DFT results

rigid-ion Morse (force field) predicts that ZrGeSi2O8 (C2/m) has a cell volume (Z = 2) of 231.4 Å³.

PET-MAD-S 1.6 (machine-learned potential) predicts that Sn5Si (P-62m) has a volume of the conventional unit cell of 151.9 Å³, a number of atoms in the cell of 6 and a volume per atom of 25.32 Å³.